First-principles data

r2SCAN meta-GGA gives HfTiSi4 (F222) a unit cell volume (24 atoms) of 361.0 Å³.

PET-OMat-S (machine-learned potential) predicts that delafossite CoO2Pt has a unit-cell volume (hexagonal axes, Z = 3) of 126.0 Å³.

r²SCAN+U gives O3V2 (Cmc2_1) a cell volume (Z = 4) of 321.0 Å³ and a volume per atom of 16.05 Å³.

r2SCAN meta-GGA predicts that InLi2Pd2 (P4_12_12) has a cell volume V (20 atoms) of 301.0 Å³.

r2SCAN meta-GGA gives NiAs-type NiTe a volume of the conventional unit cell of 73.04 Å³ and a number of formula units Z of 2.

DFT (PBE) gives AlGaS3 (Pmn2_1) a volume of the conventional unit cell (Z = 2) of 237.1 Å³.

DFT (PBEsol) predicts that B2CLaNi2 (I4/mmm) has a cell volume V of 136.6 Å³ and a number of formula units Z of 2.

r2SCAN meta-GGA gives GaInN4ScY (Pm) a cell volume V (Z = 1) of 118.7 Å³ and a volume per atom of 14.84 Å³.

BLYP gives Ga2Y (P6/mmm) a cell volume of 66.51 Å³, a number of atoms in the cell of 3 and a volume per atom of 22.17 Å³.

r2SCAN meta-GGA predicts that Au4Mg3Mn (I4/mmm) has a unit cell volume of 274.7 Å³ and a number of atoms in the cell of 16.

SevenNet-0+D3(BJ) (machine-learned potential) predicts that CsLaS2 (R-3m) has a volume of the conventional unit cell (hexagonal axes) of 382.4 Å³ and a number of formula units Z of 3.

PET-OMat-S (machine-learned potential) gives Ag3Cu3SbSn (Pmm2) a cell volume (Z = 1) of 138.8 Å³.